A dilute Cu solute in Sc3Zr5N8 in R-3m was studied in r2SCAN, where its solution energy of Cu equals 1.33 eV, its enthalpy of solution of Cu at saturation equals 1.33 eV, its Cu impurity relaxation volume Ω_rel equals -1.5 Å3 and its heat of solution at saturation minus that from the element equals 0.00 eV. Within r2SCAN, an isolated Cu solute atom in L21 TiMnCo2 is found to have a solution energy of Cu of 0.30 eV, an enthalpy of solution of Cu at saturation of 0.42 eV, a Cu impurity relaxation volume Ω_rel of 4.7 Å3 and a heat of solution at saturation minus that from the element of 0.12 eV. Within r2SCAN, an isolated Cu solute atom in TaNb2W2 in Cmcm, orthorhombic is found to have a solution energy of Cu of 0.51 eV, an enthalpy of solution of Cu at saturation of 0.53 eV, a Cu impurity relaxation volume Ω_rel of -2.6 Å3 and a heat of solution at saturation minus that from the element of 0.03 eV. Within r2SCAN, an isolated Cu solute atom in hexagonal tantalum disilicide is found to have a solution energy of Cu of 0.56 eV, an enthalpy of solution of Cu at saturation of 0.71 eV, a Cu impurity relaxation volume Ω_rel of 1.1 Å3 and a Cu–vacancy binding energy of -0.32 eV.